Computed values

crystal & symmetry & system & method & remark & result & experiment \\
\hline
Ga8TeSe7 & P1 & I substituting for Se (site 3 of 7), 1 in 14 & HSE06+D3(BJ) & - & computed width of the largest electronic gap close to E$_{F}$ 1.119 eV; computed energy of the lowest unoccupied state relative to the highest occupied state 0.000 eV & - \\
BaMnPtO6 & P312 & - & r2SCAN & - & ∂E$_{g}$/∂p -4.5 meV/GPa; computed band gap volume deformation potential 0.42 eV; computed direct-gap volume deformation potential a$_{V}$ 0.03 eV; d ln μ/d ln V of the magnetic moment μ 0.52; bulk modulus −V(∂P/∂V) 93.7 GPa & - \\
HfTi3P4 & P3m1 & - & r2SCAN & - & bandwidth of hyperbolic dispersion 0.00 eV; mean imaginary part of the interband dielectric function from 800 to 2500 nm 37 & - \\
PbFCl-type NdSF & - & - & r2SCAN & 4f levels left out & energy above the convex hull 0.0 meV/atom; D$_{calc}$ 6.01 g/cm^3 & density = 6.23 g/cm³ (tetragonal PbFCl type, X-ray density) \\
1T-hafnium ditelluride & P$\bar{3}$m1 & - & r2SCAN0 & - & θ$_{D}$ 152 K & - \\
CaPbMgCl$_{6}$ & P$\bar{3}$1c & - & r2SCAN+rVV10 & - & V$_{zz}$(Mg) -0.013 ×10²¹ V/m²; Mg-site field-gradient asymmetry parameter 0.00; magnitude of the Mg quadrupole coupling constant 0.060 MHz; maximum magnesium nuclear quadrupole resonance (NQR) frequency 0.018 MHz; V$_{zz}$(Cl) 6.40 ×10²¹ V/m²; Cl-site field-gradient asymmetry parameter 0.97 & - \\
CsCa(CO$_{3}$)$_{2}$ & C2/c & - & r2SCAN & - & saturation magnetization 0.074 T; DOS spin polarization at E$_{F}$ -100 % & - \\
Ba$_{3}$Si$_{4}$P$_{6}$ & P2$_{1}$/m & - & r2SCAN & - & mean on-site force constant Φ$_{ii}$ of Ba 59 N/m; mean on-site force constant Φ$_{ii}$ of Si 213 N/m; mean on-site force constant Φ$_{ii}$ of P 151 N/m & - \\